Calculated properties

We ran DFT-r2SCAN on ScCo2Si2 (I4/mmm) and found that its unit cell volume is 133.9 Å³ and its number of formula units Z is 2. When AuMgRbTe2 (#119) is calculated with DFT-r2SCAN, the unit cell volume (Z = 2) is 313.4 Å³ and the volume per atom is 31.34 Å³. When Sr2ZrTiO6 (P4mm) is calculated with rigid-ion Morse (force field) (remark: doubtful), the unit cell volume is 132.1 Å³ and the number of atoms in the cell is 10. When IrSr2O4 (#139) is calculated with OFR2, the unit cell volume (Z = 2) is 193.3 Å³ and the volume per atom is 13.81 Å³. We ran DFT-PBEsol on Ni3PdGe2Si2 (#6) and found that its unit cell volume (8 atoms) is 105.4 Å³ and its volume per atom is 13.18 Å³. When ordered Hf0.25Zr0.75Si (#47) is calculated with DFT-PBEsol, the unit cell volume (8 atoms) is 139.0 Å³ and the volume per atom is 17.38 Å³. We ran DFT-PBEsol on PtZrGe (#216) and found that its unit cell volume is 230.1 Å³, its number of atoms in the cell is 12 and its volume per atom is 19.18 Å³. When InCuC4N4 (#215) is calculated with MS1, the unit cell volume (Z = 1) is 223.4 Å³ and the volume per atom is 22.34 Å³. We ran DFT-PBE on Cu5In3O4 (#6) and found that its unit cell volume (12 atoms) is 210.4 Å³. When Cu16Sb2Si7Se23 (#1) is calculated with r2SCANh, the unit cell volume (48 atoms) is 1016 Å³ and the volume per atom is 21.17 Å³. When Sn3Te (P4/mmm) is calculated with r2SCAN+rVV10, the unit cell volume (Z = 1) is 117.9 Å³ and the volume per atom is 29.48 Å³. We ran DFT (LDA) on ZnPbTe2 (#115) and found that its unit cell volume is 139.3 Å³ and its number of formula units Z is 1.